First-principles data

formula; space group; system; theory; remark; result
LaYAgZn; F-43m; -; PBEsol+SOC; -; "DOS within ~0.2 eV of E_F 1.063 states/eV per atom; average Fermi velocity 2.958 10⁵ m/s; shear modulus (VRH average) 23.62 GPa; polycrystalline Young's modulus (Hill) 62.91 GPa; elastic stiffness constant C11 81.98 GPa; elastic stiffness constant C12 52.45 GPa"
MnCo3Ga4; P4/mmm; -; PBEsol; -; "average current spin polarisation with electron–phonon scattering alone 40 %; maximum current spin polarization in any direction (electron–phonon scattering only) 43 %; magnitude of the mean spin polarization P of the phonon-limited conductivity 40 %; e-ph-limited resistivity at 300 K, minimised over current direction 9.61 μΩ-cm"
single-layer WSSe (Se side down)/TiN (100); -; -; r²SCAN+rVV10; -; "unrelaxed separation energy per unit area 0.554 J/m²; interlayer distance 3.141 Å; contact work function 2.857 eV; vacuum level with the sheet relative to that without it 1.438 eV"
NiRh4Pt4; I4/mmm; -; r2SCAN; -; "worst-axis ρ_0λ 6.43 ×10⁻¹⁶ Ω m²; spin polarisation of the current 2 %"
monolayer GaS stacked on monolayer TiNBr; -; -; r²SCAN+rVV10; -; "binding energy per unit area 11.5 meV Å⁻²; interlayer distance 3.48 Å; interface dipole 0.0105 eV"
ScZn2Si; P4/mmm; -; r2SCAN; -; "unscreened Drude ħω_p 5.96 eV; lowest of the three principal unscreened plasma energies 5.19 eV; energy of the lowest plasmon mode 15.47 eV; solar energy absorption of an opaque layer 38 %; T_vis of a 10 nm film 13 %; width of the hyperbolic region 0.00 eV"
La6GeS4; Cmcm; -; r²SCAN+rVV10; -; "average QTAIM atomic volume of La 25.2 Å^3; average QTAIM atomic volume of Ge 38.4 Å^3; average QTAIM atomic volume of S 27.8 Å^3"
chlorogermane (GeH3Cl); Cmc21; P = 1 GPa; HSE06+D3; -; volume 15 Å3/atom
GeV2F12; R-3; -; r²SCAN+U+rVV10; the magnetic order is undecided; "largest site-resolved magnetic moment 0.73 Bohr magnetons; magnetization 0.13 T; energy of the lowest non-ferromagnetic order relative to the ferromagnetic state 0.0 meV per magnetic atom"
PdPtCu3; C2/m; -; r2SCAN; -; "principal EFG component V_zz at the Pd site -1.23 ×10²¹ V/m²; absolute value of the nuclear quadrupole coupling constant of palladium 19.7 MHz; highest nuclear quadrupole resonance frequency of palladium 5.87 MHz"
FePd6Cu2; Fmmm; -; r2SCAN; -; "modulus of rigidity (G) 60.1 GPa; elastic modulus (E) 162 GPa; Poisson coefficient 0.35; density 10.9 g/cc; inverse volume compressibility 178 GPa; elastic anisotropy index Aᵁ 1.5"
YAl3N4; Cm; -; r2SCAN; -; "frequency of the most intense Raman mode 749 1/cm; percent area of the most intense Raman band 18; scattering efficiency of the strongest Raman-active phonon 84 ×10⁻⁹ per cm per sr; total Raman scattering efficiency 480 ×10⁻⁹ per cm per sr; ⟨ε_∞⟩ 5.02"
Am2ZrTiO6; I4/m; -; r²SCAN+U; -; "modulus of the Am atomic spin moment with SO coupling 5.95 Bohr magnetons; modulus of the Ti atomic spin moment with SO coupling 0.33 Bohr magnetons; total spin magnetic moment with spin-orbit coupling 13.71 μB per formula unit"
La5Pb3P; P63/mcm; electrons in the conduction band; r²SCAN+SOC; The undoped crystal's own electrons and holes change the coefficient by 10 μV/K or more up to 10²⁰ per cm³ at 300 K, up to 10²¹ at 600 K and up to 10²¹ at 900 K, and the second set's often at heavier doping and lower temperature too. Those values hang on the gap, and on giving electrons and holes the same relaxation time. r2SCAN can close a real gap. HSE06 gives these bands no gap; "peak relaxation-time-normalized power factor at 300 K 9.8 ×10¹⁰ W/(m K² s); peak relaxation-time-normalized power factor at 600 K 11 ×10¹⁰ W/(m K² s); peak relaxation-time-normalized power factor at 900 K 11 ×10¹⁰ W/(m K² s)"
ordered ZnS0.25Se0.75; P3m1; P = 1.5 GPa; HSE06; without LO-TO splitting; highest-frequency Γ mode without LO–TO splitting 322 1/cm
Nd4V5Si4O22; P-1; -; HSE06; 4f levels left out; calculated direct gap E_g^dir 1.28 eV
YScCTe; P-3m1; -; r2SCAN; -; "principal EFG component V_zz at the Te site 8.26 ×10²¹ V/m²; EFG asymmetry parameter η at the Te site 0.00"
MnNiSn; P63/mmc; -; PBEsol; -; "shear modulus (VRH average) 48.17 GPa; polycrystalline Young's modulus (Hill) 128.6 GPa; elastic stiffness constant C11 214.9 GPa; elastic stiffness constant C12 140.1 GPa; elastic stiffness constant C13 53.98 GPa; elastic stiffness constant C33 246.3 GPa"
B14C12N13; P-3; neutral N-site vacancy; r2SCAN; -; vacancy-induced change in total magnetic moment 0.09 Bohr magnetons
Ti2NAs; R3m; (11-20)-oriented surface, slab thickness = 9.4 Å; r²SCAN+D3(BJ); -; DOS within ~0.2 eV of E_F 0.430 states/eV per atom
C26H16N6; P-1; -; r²SCAN+rVV10; -; "ΔE_hull 300 meV per atom; cohesive energy of the solid 5.42 eV per atom; density 1.36 g/cc"
Rb2AgNbO4; I-42m; -; r2SCAN; -; formation enthalpy -1.9 eV per atom
Na2MoO2Te2; C2/c; -; PBEsol; -; softest optical mode frequency at q = 0 (negative if unstable) 25.13 1/cm
BiGa2S4; P4/nnc; -; r²SCAN+SOC; -; r2SCAN band gap with spin-orbit coupling 2.05 eV
indium(III) chloride (InCl3); R-3; P = 3 GPa; LDA; -; softest optical mode frequency at q = 0 (negative if unstable) 65.59 1/cm
PdCu2Sn2; P-6m2; (11-20)-oriented surface, slab thickness = 4.4 Å; r2SCAN; -; DOS within ~0.2 eV of E_F 0.383 states/eV per atom
CdGa4As4Se; Cm; on the lattice of CdGa4P4Se; SCAN+rVV10; -; calculated band gap 1.1 eV
C14H14CoN2O8; P-1; -; r²SCAN+rVV10; -; "ΔE_hull 268 meV per atom; cohesive energy of the solid 4.96 eV per atom; density 1.94 g/cc"
YPt3Zn2; P63/mmc; -; r2SCAN; -; "principal EFG component V_zz at the Y site -2.98 ×10²¹ V/m²; EFG asymmetry parameter η at the Y site 0.00; principal EFG component V_zz at the Zn site 3.10 ×10²¹ V/m²; EFG asymmetry parameter η at the Zn site 0.00; absolute value of the nuclear quadrupole coupling constant of zinc 9.16 MHz; highest nuclear quadrupole resonance frequency of zinc 2.75 MHz"
Ca2LaBiO6; C2/m; lattice parameters set to Ca2LaNbO6 values; r2SCAN; -; "softest optical mode frequency at q = 0 (negative if unstable) -84.33 1/cm; average high-frequency dielectric constant 4.144; orientationally averaged refractive index in the long-wavelength limit 2.036"
Bi2In4S9; P-3c1; Cr replacing In, Wyckoff 4d, x = 1/3, y = 2/3, z = 0.02; r²SCAN with HSE06 band edges; further charges may be stable; "acceptor ionization energy (0/-1) 1.76 eV; (0/-1) level's depth below the conduction band minimum 0.19 eV"
Mg3B7O13F boracite; -; calculated at 300 K; r2SCAN; -; "third- to second-order force ratio F_3/F_2 in percent at classical thermal displacements 10; 4ph percentage of the scattering rate of heat-carrying modes 3; tunnelling contribution as a percentage of thermal conductivity 5"